{"compound": "AgCu2Bi", "space_group": "Pmmn", "system": "on the lattice of InCu2Bi", "method": "DFT-HSE06", "density of states within about 0.2 eV of the Fermi energy [states/eV per atom]": 0.376}